Calculated properties

Formula	Symmetry	Theory	V/N [Å³/atom]
cubic LiCu₁₂Al₁₆	I4̄3m	DFT (r2SCAN)	13.6
trigonal Co₂SnGe₂	P3̄m1	hybrid DFT (HSE06)	15.0